r²SCAN+D4 run on Hg6S3F2 (Fmm2) finished: magnetic moment per formula unit = 0.00 μB
revTPSS run on NbReS2Se2 (P-6m2) finished: total spin moment per formula unit = 0.40 μB
MS0 run on Fe8Co (No. 139) finished: net magnetic moment = 19.95 μB per formula unit
r²SCAN+rVV10 run on SrThBr6 (No. 51) finished: net magnetic moment = 0.00 μB/formula unit
PBEsol run on PbHgF6 (I4122) finished: magnetic moment = 0.00 μB per formula unit
LDA run on C6H8Cl6Cu2N4 (No. 2) (remark: not the ground state) finished: net magnetic moment = 0.00 μB per formula unit
HSE06 run on LuAlWO6 (No. 149) finished: total spin moment = 0.00 μB/formula unit
r2SCAN run on Co3AgCu4 (No. 25) (remark: another spin order may be lower) finished: magnetic moment = 5.47 μB/formula unit
r2SCAN run on Pd4PbSb3 (No. 44) finished: magnetic moment = 0.00 μB per formula unit
PBE run on PdFePtNi (No. 47) finished: net magnetic moment = 4.58 μB per formula unit
PBEsol+U run on CaMnF6 (No. 225) (remark: other calculations of this phase find no net moment) finished: total magnetic moment per formula unit = 3.00 Bohr magnetons
PBE run on NaGd3F10 (R3) finished: total spin moment per formula unit = 7.0 μB
r2SCAN run on ZnRu2O6 (No. 136) finished: magnetic moment per formula unit = 0.00 μB
r²SCAN+rVV10 run on Ba5SnSbI3 (No. 8) finished: net magnetic moment = 0.00 μB per formula unit
r²SCAN+rVV10 run on Cu2ZnGeTeS3 (Cm) finished: magnetic moment per formula unit = 0.00 μB
HSEsol run on RbLuHfO4 (No. 62) finished: magnetic moment = 0.00 μB per formula unit
rev-vdW-DF2 run on NiTe2O6F2 (P-3) (remark: another spin order may be lower) finished: magnetic moment = 2.00 μB/formula unit
r²SCAN+rVV10 run on LaRhS3 (No. 62) finished: total magnetic moment = 0.00 μB/formula unit
r2SCAN run on CaLaAg4 (Imm2) finished: net magnetic moment = 0.00 μB per formula unit
PW91 run on Ba2NbRuO6 (No. 225) finished: total spin moment per formula unit = 0.99 μB
r²SCAN+rVV10 run on LaSmSiO5 (P21/c) (remark: 4f moments left out) finished: magnetic moment = 0.00 μB per formula unit
r²SCAN+U run on Pb2CrOsO6 (No. 148) finished: net magnetic moment = 0.00 μB per formula unit
r2SCAN run on Mn24Pd5 (No. 5) finished: total spin moment per formula unit = 0.00 μB
HSE06+D3 run on NH4IBr2 (P-42m) finished: magnetic moment per formula unit = 0.00 μB